When Co$_{2}$Ni$_{3}$Pt in P3m1, trigonal is calculated with PBEsol+DMFT, the maximum PM-phase persistent d-shell moment is 1.220 μ_B, the largest unscreened (instantaneous) d-shell local moment is 1.752 μ_B and the quasiparticle mass enhancement is 2.819.

When NiPd$_{6}$Zn in P4/mmm, tetragonal is calculated with PBEsol+DMFT, the maximum PM-phase persistent d-shell moment is 0.682 μ_B and the largest unscreened (instantaneous) d-shell local moment is 1.045 μ_B.

When CoCuPt$_{4}$W$_{2}$ in P4/mmm, tetragonal is calculated with PBEsol+DMFT, the maximum PM-phase persistent d-shell moment is 0.680 μ_B, the largest unscreened (instantaneous) d-shell local moment is 1.575 μ_B and the quasiparticle mass enhancement is 1.262.

We ran PBEsol+DMFT on Sb incorporated on the W sublattice (site 2 of 3) in N$_{5}$V$_{2}$W$_{3}$ in Cm, monoclinic (on 1 of 9 sublattice sites) and found that its maximum PM-phase persistent d-shell moment is 0.135 μ_B and its largest unscreened (instantaneous) d-shell local moment is 1.714 μ_B.

When CsTiI3 in P63/mmc (+2% biaxial strain in the (10-10) plane, other dimensions held) is calculated with PBEsol+DMFT, the maximum PM-phase persistent d-shell moment is 1.852 μ_B and the largest unscreened (instantaneous) d-shell local moment is 2.082 μ_B.

We ran PBEsol+DMFT on FeNi$_{3}$PdRe$_{3}$ in P4mm, tetragonal (lattice parameters set to Co$_{3}$FePdNi$_{3}$ values) and found that its maximum PM-phase persistent d-shell moment is 2.150 μ_B and its largest unscreened (instantaneous) d-shell local moment is 2.546 μ_B.

We ran PBEsol+DMFT on Mg2NbO3 in C2/m (on the lattice of Mg2VO3) and found that its maximum PM-phase persistent d-shell moment is 0.119 μ_B, its largest unscreened (instantaneous) d-shell local moment is 1.544 μ_B and its quasiparticle mass enhancement is 1.165.

When MgRhCuZn in Pmmm is calculated with PBEsol+DMFT, the maximum PM-phase persistent d-shell moment is 0.020 μ_B, the largest unscreened (instantaneous) d-shell local moment is 0.969 μ_B and the quasiparticle mass enhancement is 1.044.

When HgInPdPt in Pmmm, orthorhombic is calculated with PBEsol+DMFT, the maximum PM-phase persistent d-shell moment is 0.021 μ_B, the largest unscreened (instantaneous) d-shell local moment is 0.620 μ_B and the quasiparticle mass enhancement is 1.007.

When Al$_{2}$Fe$_{9}$In in P-3m1, trigonal is calculated with PBEsol+DMFT, the maximum PM-phase persistent d-shell moment is 1.843 μ_B and the largest unscreened (instantaneous) d-shell local moment is 2.355 μ_B.

We ran PBEsol+DMFT on As$_{3}$MoNb in C2/m, monoclinic and found that its maximum PM-phase persistent d-shell moment is 0.135 μ_B, its largest unscreened (instantaneous) d-shell local moment is 1.767 μ_B and its quasiparticle mass enhancement is 1.115.

We ran PBEsol+DMFT on VPt4SSe9 in P3m1 and found that its maximum PM-phase persistent d-shell moment is 1.673 μ_B and its largest unscreened (instantaneous) d-shell local moment is 2.256 μ_B.

We ran PBEsol+DMFT on Cu$_{2}$PdTi$_{2}$Zn$_{2}$ in R-3m, rhombohedral and found that its maximum PM-phase persistent d-shell moment is 0.429 μ_B, its largest unscreened (instantaneous) d-shell local moment is 1.754 μ_B and its quasiparticle mass enhancement is 1.454.

When FePt5 in C2/m (+2% biaxial strain in the (100) plane) is calculated with PBEsol+DMFT, the maximum PM-phase persistent d-shell moment is 2.868 μ_B and the largest unscreened (instantaneous) d-shell local moment is 3.012 μ_B.

When Co$_{7}$Cr in P4/mmm, tetragonal is calculated with PBEsol+DMFT, the maximum PM-phase persistent d-shell moment is 0.894 μ_B, the largest unscreened (instantaneous) d-shell local moment is 2.109 μ_B and the quasiparticle mass enhancement is 1.885.

When a (110) slab of Co$_{5}$Pt$_{4}$ (~11 Å slab cut parallel to {100} of the cubic parent structure, with Fe occupying the outermost Co sites) is calculated with PBEsol+DMFT, the maximum PM-phase persistent d-shell moment is 2.776 μ_B and the largest unscreened (instantaneous) d-shell local moment is 2.946 μ_B.

When a neutral missing vanadium atom in O$_{6}$SnV$_{2}$ in P-31m, trigonal (27-site supercell) is calculated with PBEsol+DMFT, the maximum PM-phase persistent d-shell moment is 0.491 μ_B and the largest unscreened (instantaneous) d-shell local moment is 1.489 μ_B.

When AgCoTe$_{4}$ in P2/m, monoclinic (pressurized to 1.5 GPa) is calculated with PBEsol+DMFT, the maximum PM-phase persistent d-shell moment is 0.105 μ_B, the largest unscreened (instantaneous) d-shell local moment is 1.345 μ_B and the quasiparticle mass enhancement is 1.108.

When Ta3Nb3Pt2 in R32 is calculated with PBEsol+DMFT, the maximum PM-phase persistent d-shell moment is 0.150 μ_B, the largest unscreened (instantaneous) d-shell local moment is 1.732 μ_B and the quasiparticle mass enhancement is 1.068.

We ran PBEsol+DMFT on GeMnRhTi in F-43m, cubic and found that its maximum PM-phase persistent d-shell moment is 0.125 μ_B and its largest unscreened (instantaneous) d-shell local moment is 1.796 μ_B.

We ran PBEsol+DMFT on Fe incorporated on the Mn sublattice in Ga$_{2}$MnO$_{4}$ in I-4, tetragonal (on 1 of 5 sublattice sites) and found that its maximum PM-phase persistent d-shell moment is 4.834 μ_B and its largest unscreened (instantaneous) d-shell local moment is 4.851 μ_B.

We ran PBEsol+DMFT on Au$_{4}$CrPd$_{4}$ in I4/mmm, tetragonal (remark: not the ground state) and found that its maximum PM-phase persistent d-shell moment is 4.400 μ_B and its largest unscreened (instantaneous) d-shell local moment is 4.476 μ_B.

We ran PBEsol+DMFT on MnS$_{2}$ in P6$_{3}$mc, hexagonal (under biaxial strain of -3.6% in the (0001) plane) and found that its maximum PM-phase persistent d-shell moment is 2.624 μ_B and its largest unscreened (instantaneous) d-shell local moment is 2.965 μ_B.

We ran PBEsol+DMFT on As$_{2}$Fe$_{3}$Ni$_{3}$Sb in P-62m, hexagonal (remark: not the ground state) and found that its maximum PM-phase persistent d-shell moment is 2.082 μ_B and its largest unscreened (instantaneous) d-shell local moment is 2.479 μ_B.

When CoPtPdCu in F-43m is calculated with PBEsol+DMFT, the maximum PM-phase persistent d-shell moment is 1.936 μ_B and the largest unscreened (instantaneous) d-shell local moment is 2.046 μ_B.

We ran PBEsol+DMFT on Ru incorporated on the Ga sublattice in alpha-AgGaO$_{2}$ in R-3m, rhombohedral (on 1 of 7 sublattice sites) and found that its maximum PM-phase persistent d-shell moment is 0.939 μ_B and its largest unscreened (instantaneous) d-shell local moment is 1.365 μ_B.

When Al$_{3}$Co$_{4}$Ni in P4mm, tetragonal (sheared by +1.12% between the [001] and [100] axes) is calculated with PBEsol+DMFT, the maximum PM-phase persistent d-shell moment is 1.162 μ_B, the largest unscreened (instantaneous) d-shell local moment is 1.712 μ_B and the quasiparticle mass enhancement is 2.976.

When Pb2MnWO6 in C2/m is calculated with PBEsol+DMFT, the maximum PM-phase persistent d-shell moment is 4.798 μ_B and the largest unscreened (instantaneous) d-shell local moment is 4.819 μ_B.

We ran PBEsol+DMFT on MoTa$_{3}$W$_{2}$ in Cmmm, orthorhombic and found that its maximum PM-phase persistent d-shell moment is 0.087 μ_B, its largest unscreened (instantaneous) d-shell local moment is 1.726 μ_B and its quasiparticle mass enhancement is 1.022.

When RhMn3Ag2 in Pm is calculated with PBEsol+DMFT, the maximum PM-phase persistent d-shell moment is 3.727 μ_B and the largest unscreened (instantaneous) d-shell local moment is 3.845 μ_B.

When HfMoP in P-62m is calculated with PBEsol+DMFT, the maximum PM-phase persistent d-shell moment is 0.089 μ_B, the largest unscreened (instantaneous) d-shell local moment is 1.701 μ_B and the quasiparticle mass enhancement is 1.080.

When Ni incorporated on the Cu sublattice in stannite CdCu$_{2}$Se$_{4}$Sn in I-42m, tetragonal (on 1 of 8 sublattice sites) is calculated with PBEsol+DMFT, the maximum PM-phase persistent d-shell moment is 0.909 μ_B and the largest unscreened (instantaneous) d-shell local moment is 1.039 μ_B.